First-principles data

| Crystal | Symmetry | System | Theory | Remark | Result |
|---|---|---|---|---|---|
| monoclinic C₈H₈CuN₂O₆ | P2₁/c, No. 14 | - | r2SCAN+rVV10 shifted to the HSE06 gap | - | principal refractive index at 589 nm (43° from a) 1.52; 589 nm refractive index for polarization 26° off the c-axis 1.61; refractive index nb at 589 nm 1.66 |
| monoclinic Cs₂SiPo₃ | C2/m, No. 12 | - | r2SCAN+rVV10 | - | computed bandgap 1.0 eV |
| rhombohedral RbOsCl₆ | R3̄m, No. 166 | - | r2SCAN+rVV10 | - | total magnetic moment per atom 0.0 μB per atom |
| film of monoclinic MoO₂(010) on cubic HfO₂(111) | - | - | r2SCAN+rVV10 | this method failed a lab check: work of separation | interfacial work of separation 1.01 J/m2 |
| NbWMo3 | I4mm | - | PBEsol | - | bulk modulus B 268 GPa |
| orthorhombic Ca₆PtAg | Amm2, No. 38 | +2.25% strain applied along the [010] axis | r2SCAN | - | longest Ag bond length in the first coordination shell 3.320 Å; mean transverse normal strain -0.931 % |
| orthorhombic Ac₃Bi₂Te | Immm, No. 71 | - | r2SCAN+rVV10 | - | zz component of the Bi electric-field-gradient tensor in its principal axis system -2.46 ×10²¹ V/m²; EFG asymmetry parameter η at the Bi site 0.95; Bi NQCC (absolute value) 25.1 MHz; highest-frequency Bi NQR line 3.86 MHz; zz component of the Te electric-field-gradient tensor in its principal axis system 1.81 ×10²¹ V/m²; EFG asymmetry parameter η at the Te site 0.22 |
| C9H6N2O2S | P-1 | - | r2SCAN+rVV10 | - | E_hull 225 meV per atom; energy of cohesion 5.27 eV/atom; volumetric mass density 1.64 g/cm³ |
| rhombohedral Bi₆MnTe₁₀ | R3̄m, No. 166 | - | r2SCAN+rVV10 and PBEsol+U | - | highest polar longitudinal optical phonon frequency 156 cm^-1 |
| triclinic C₁₂H₁₁N₃OS | P1̄, No. 2 | - | r2SCAN+rVV10 shifted to the HSE06 gap | - | computed E_onset − Eg 0.21 eV; direct absorption edge (α = 10 μm⁻¹) 3.14 eV; direct optical absorption coefficient α at λ = 589 nm 0.00 per μm; ideal PCE at 0.5 μm absorber thickness (direct transitions only) 4.6 % |
| monoclinic BaMn(AsO₄)₂ | C2/m, No. 12 | - | HSE06 | - | magnitude of the largest Mn magnetic moment within atomic spheres 2.59 μ_B |
| orthorhombic Y₂Mo₃Ge₄ | Pnma, No. 62 | - | r2SCAN | metallic, and in good metals electrons carry most of the heat | ratio of bulk modulus to shear modulus 1.60; compressional wave velocity 5.87 km/s; vt 3.43 km/s; average acoustic velocity 3.80 km/s; Debye temperature θD 434 K; minimum lattice thermal conductivity κ_min 1.0 W m-1 K-1 |